Simulation summary

Q: What does r²SCAN give for the (001) surface of triclinic Pd2BiO4 (space group P-1) (terminated by Pd over BiO)?
A: The work function Φ is 3.65 eV.

Task: estimate the r²SCAN result for orthorhombic MnHfSi2 (space group Pbam).
Answer: Hf 5d partial density of states at the Fermi level per eV per Hf atom 0.29, Mn 3d partial density of states at the Fermi level per eV per Mn atom 0.43 and Si 3p partial density of states at the Fermi level per eV per Si atom 0.068

Q: What does r²SCAN give for hexagonal In2Rh4YLa (space group P-6m2)?
A: The average QTAIM atomic volume of La is 21.0 Å³, the average QTAIM atomic volume of Y is 14.8 Å³, the average QTAIM atomic volume of Rh is 21.3 Å³ and the average QTAIM atomic volume of In is 19.5 Å³.

Task: estimate the strained cells' stresses (r²SCAN) result for Mg2GeSiN4 (space group Pc) (temperature: 600, bands: hse06, carriers: electrons, doping: 19).
Answer: longitudinal modulus C_L as entered in AMSET 314 GPa

Q: What does r²SCAN give for tetragonal IrNi2Hf2 (space group P4/mbm)?
A: The DOS at the Fermi level (SOC included) is 0.86 per eV per atom and the atomisation energy per atom including spin-orbit effects is 6.16 eV per atom.

Q: What does HSE06 give for the (010) surface of Pb3CdSeTe3 (space group Cm) (6.6 Å film)?
A: The average distance from each atom to its closest neighbor is 2.857 Å, the vertical distance between the film's topmost and bottommost nuclei is 4.793 Å and the minimum nearest-neighbour distance is 2.519 Å.

Q: What does r²SCAN give for monoclinic Zn6Ag3Pd (space group P21/m)?
A: The Drude plasma frequency is 7.21 eV, the rms band velocity at the Fermi level is 10.8 ×10⁵ m/s, the product of resistivity and mean free path is 10.7 ×10⁻¹⁶ Ω m², the minimum plasma frequency is 6.32 eV, the ω_p,max is 7.66 eV and the resistivity scaling figure of merit ρλ for the best axis is 9.79 ×10⁻¹⁶ Ω m².

Task: estimate the HSE06 result for hexagonal PmO3H3 (space group P63/m) (remark: 4f levels left out).
Answer: theoretical minimum direct energy gap 5.43 eV

Q: What does r²SCAN give for tetragonal Ni3NbCa2As4 (space group P-4m2)?
A: The absorptive part of the interband relative permittivity at 3 eV is 11 and the absorptive part of the interband relative permittivity at 5 eV is 9.3.

Q: What does r²SCAN give for NaLiSe (space group F-43m)?
A: The mass per unit volume is 2.711 g/cm³, the average distance from each atom to its closest neighbor is 2.788 Å, the unit-cell parameter a is 6.438 Å and the average distance from the Li site to its 4 nearest neighbors is 2.788 Å.

Q: What does PBEsol give for cubic Ni (space group Pm-3n)?
A: The magnetic moment per atom is 0.59 μ_B/atom.
When Ni (phase not stated) is measured, the saturation moment per atom is 0.62 μB (total moment, spin plus orbital).

Task: estimate the PBEsol result for monoclinic NbLuSe4 (space group C2/c).
Answer: density of states within about 0.4 eV of the Fermi energy 0.191 states/eV per atom